| compound | space group | case | observed | method | result |
|---|---|---|---|---|---|
| Ta3Cr4 | #139 | - | - | PBEsol | elastic stiffness c33 407.9 GPa; elastic stiffness c44 61.68 GPa; Poisson's ratio (Hill) 0.348; polycrystalline P-wave velocity 5.228 km s⁻¹; polycrystalline shear wave velocity 2.521 km s⁻¹; Debye temperature ΘD from the average sound velocity 350.8 K |
| PrNi2Si2 | I4/mmm | - | - | r2SCAN | unscreened plasma energy of the conduction electrons 4.90 eV; minimum unscreened ħω_p over polarizations 4.51 eV; ħω of the lowest plasmon 16.07 eV; −Re(ε)/Im(ε) at a wavelength of 633 nm 0.00; solar absorptance of an opaque sample 45 %; luminous transmittance T_lum for a 10 nm thin film 45 % |
| TeP2O6F2 | #147 | - | - | rVV10 | wavenumber of the lowest-lying optical phonon at the Brillouin zone centre (negative if imaginary) 54.44 1/cm |
| ZnCu | #187 | - | ZnCu (Pm-3m): band gap = 0 eV (metallic, no gap) | vdW-DF2 | calculated bandgap 0.0 eV |
| Li2O | Fm-3m | at 600 K | - | r2SCAN | third-order anharmonic force in classically sampled thermal configurations as a percent of the harmonic force 25; four-phonon percentage of the total scattering rate of heat-carrying phonons 20; coherence contribution to lattice thermal conductivity in percent 10 |
| Sc3O4F | #9 | - | - | derived from the study of a defect (r²SCAN, against HSE06's band edges), and from the study of self-trapping (r²SCAN, with the carrier's self-interaction removed) | energy cost of replacing a hole with a proton -1.42 eV |
| In3GaP2Sb2 | #8 | at 3 GPa | - | MACE-MPA-0 (machine-learned potential) | wavenumber of the lowest-lying optical phonon at the Brillouin zone centre (negative if imaginary) 39.48 1/cm |
| Ce4PuN5 | #139 | - | - | r2SCAN | saturation magnetisation μ_0M_s 0.55 T; DOS spin polarization at EF 63 % |